First-principles data

With HSE06+D3, we obtain for BiMg2VO6 (space group Pnma) a unit cell volume (Z = 4) of 511.2 Å³.
Calculations on cesium copper cadmium sulfide (CsCuCdS2) (space group No. 67) with PBEsol yield a volume of the conventional unit cell (Z = 4) of 519.9 Å³.
Calculations on Zn2InMg (space group P-1) with HSE06 yield a unit cell volume (Z = 1) of 78.18 Å³ and a volume per atom of 19.55 Å³.
Calculations on Cs6BiSbTe6 (space group R3m) with r²SCAN yield a unit cell volume (hexagonal axes) of 2066 Å³ and a number of atoms in the cell of 42.